First-principles data

DFT (r2SCAN) gives Ni8SbAs2 (No. 12) a theoretical band gap in the presence of spin-orbit coupling of 0.00 eV.
MS0 predicts that Sc3RuCoGa4 (P-6) (-2.4% biaxial strain in the (0001) plane) has an electronic density of states near the Fermi level (within about 0.2 eV) of 0.525 states/eV per atom.
DFT (r2SCAN) predicts that AcCmV2O8 (No. 119) has a formation energy from the elements of -3.21 eV atom⁻¹.
hybrid DFT (HSE06) predicts that Sr8RhSi2O14 (No. 5) has a size of the largest magnetic moment inside any rhodium atomic sphere of 0.58 μB.
HSE06 with spin–orbit coupling predicts that conduction-band electrons in ordered CuAlSe1.5S0.5 (No. 5) has a 300 K Seebeck coefficient when doped to 1e+18 carriers per cubic centimeter of -280 uV/K, a 300 K Seebeck coefficient when doped to 1e+19 carriers per cubic centimeter of -111 uV/K and a 300 K Seebeck coefficient when doped to 1e+20 carriers per cubic centimeter of -36 uV/K.
r²SCANh gives antifluorite rubidium monoxide a theoretical band gap Eg of 2.53 eV.
DFT (r2SCAN) gives MgTaNi4 (F-43m) a N(EF) of 0.88 per eV per atom.
DFT (r2SCAN) predicts that Y(SeO4)Cl (C2/m) has an electron occupation of the 4d subshell per yttrium atom of 1.1, a DOS-weighted average of E − E_VBM over occupied Y 4d states of -3.66 eV, an electron occupation of the 4p subshell per selenium atom of 1.4, a DOS-weighted average of E − E_VBM over occupied Se 4p states of -6.70 eV, an electron occupation of the 3p subshell per chlorine atom of 5.5 and a DOS-weighted average of E − E_VBM over occupied Cl 3p states of -1.15 eV.
DFT (r2SCAN) predicts that Cs2NaMn(CN)6 (P21/c) has a hull distance of 138 meV per atom, a cohesive energy of 5.21 eV atom⁻¹ and a calculated density of 2.59 g cm⁻³.
rMS-RPBEl predicts that TiNbRu3Al (Amm2) (remark: doubtful: it includes the strain energy of another functional's geometry) has a formation energy from the elements of -0.70 eV atom⁻¹.
r²SCAN+U+rVV10 predicts that K2AgCuBr5 (Cmc21) has a net spin moment of 0.00 μB per atom.
DFT (r2SCAN) predicts that V4MnRu (P4/mmm) has a critical temperature for antiferromagnetic order of 1310 K, a mean-field estimate of the ordering temperature of 2120 K, a Weiss constant θ of -3680 K, a magnon bandwidth W of 680 meV and a spin-wave velocity vsw (maximum) of 170 km/s.
DFT (r2SCAN) predicts that strontium hydroxide (No. 62) has an rms atomic displacement of strontium per Cartesian direction at 0 K of 0.042 Å, an rms atomic displacement of oxygen per Cartesian direction at 0 K of 0.068 Å and an rms atomic displacement of hydrogen per Cartesian direction at 0 K of 0.150 Å.
HSE06 with spin–orbit coupling predicts that hole carriers in LiNbO3-type magnesium metastannate has a 300 K Seebeck coefficient when doped to 1e+18 carriers per cubic centimeter of 755 uV/K, a 300 K Seebeck coefficient when doped to 1e+19 carriers per cubic centimeter of 557 uV/K, a 300 K Seebeck coefficient when doped to 1e+20 carriers per cubic centimeter of 360 uV/K and a 300 K Seebeck coefficient when doped to 1e+21 carriers per cubic centimeter of 174 uV/K.
r²SCAN+rVV10 gives Zn4MnTe4Se (No. 82) a specific heat capacity at constant volume cV (T = 298 K) of 0.264 J g⁻¹ K⁻¹.
DFT (r2SCAN) gives PdSe2F (No. 20) (+1% strain applied along the [100] axis) a lowest zone-center optical phonon frequency (negative if imaginary) of 61.00 cm^-1.